Computed values

HSE06 run on SnCs4Te4 in I-42m, no. 121 finished: calculated minimum vertical gap between the valence and conduction bands = 2.52 eV
r²SCAN+rVV10 run on cubic cesium bromide (110) on top of tetragonal InGaP2(001) [zincblende (100)] finished: work per unit area to separate the interface into two free surfaces = 0.341 J/m², shortest interatomic distance across the interface = 2.51 Å, interface dipole = -1.21 eV
G0W0@r²SCAN run on ordered Hg0.4Cd0.4Zn0.2Te in C2, no. 5, start: r²SCAN finished: G0W0-corrected r2SCAN minimum direct band gap = 1.08 eV, minimum direct gap minus fundamental gap from G0W0 on top of r2SCAN = 0.00 eV
r²SCAN run on Co2PrB2C in I4/mmm, no. 139 finished: average Bader volume per Pr atom = 17.0 Å3, average Bader volume per Co atom = 12.1 Å3, average Bader volume per B atom = 7.1 Å3, average Bader volume per C atom = 13.5 Å3